Computed values

Experiment gives ZnSiAs2 (I-42d) a density of 4.7 g/cm³ (chalcopyrite). r²SCAN predicts that chalcopyrite ZnSiAs2 has an energy above hull of 0.0 meV/atom, a cohesive energy of 3.25 eV/atom and a density of 4.71 g/cm³.
r²SCAN predicts that hexagonal Al12Ni7Y2 in P-6 has a plasma frequency of 3.27 eV, a rms Fermi velocity of 4.87 ×10⁵ m/s, a resistivity times mean free path of 23.7 ×10⁻¹⁶ Ω m², a lowest plasma frequency of 2.05 eV, a highest plasma frequency of 4.86 eV and a resistivity times mean free path along best axis of 11.3 ×10⁻¹⁶ Ω m².
GGA-PBEsol predicts that TlInF6 in R-3 has a bulk modulus of 18 GPa.
r²SCAN predicts that hexagonal Zn3Cu2Ba in P6/mmm has a reflectance (450 nm) of 63 %, a reflectance (550 nm) of 63 %, a reflectance (633 nm) of 69 % and a reflectance (650 nm) of 69 %.
r2SCAN+rVV10 gives melt-quenched amorphous Ge22S65Se13 (remark: a learned potential made the glass; its conductivities tend to be high) a Cahill-Pohl minimum thermal conductivity at 300 K of 0.29 W/(m K), a Cahill-Pohl minimum thermal conductivity at high temperature of 0.29 W/(m K), a longitudinal speed of sound of 2.34 km/s and a transverse speed of sound of 1.27 km/s.
r²SCAN gives tetragonal SnSrF4 in P4/mmm an electron mass (in the ab plane) of 0.53 m_e and an electron mass (along c) of 0.51 m_e.
r2SCAN with HSE06 band edges predicts that Br(S) in tetragonal NaS2 in I-42d (crystallographic site 16e, x/a = 0.03, y/b = 0.25, z/c = 0.3) has an emission width at 300 K (electron capture at charge 0) of 0.40 eV.
HSE06+SOC gives tetragonal AlHg2AgTe4 in I-42m a undoped conductivity over relaxation time (a, 600 K) of 0.0027 ×10¹⁸ per Ω m s, a undoped conductivity over relaxation time (a, 900 K) of 0.053 ×10¹⁸ per Ω m s, a undoped conductivity over relaxation time (c, 600 K) of 0.0025 ×10¹⁸ per Ω m s and a undoped conductivity over relaxation time (c, 900 K) of 0.048 ×10¹⁸ per Ω m s.